Simulation summary

With r²SCAN+rVV10, we obtain for orthorhombic TaOF<sub>3</sub> (space group Cmcm) an elastic stiffness constant C<sub>11</sub> of 49.9 GPa, an elastic stiffness constant C<sub>12</sub> of 6.9 GPa, an elastic stiffness constant C<sub>13</sub> of 9.9 GPa, an elastic stiffness constant C<sub>22</sub> of 265 GPa, an elastic stiffness constant C<sub>23</sub> of 189 GPa and an elastic stiffness constant C<sub>33</sub> of 275 GPa.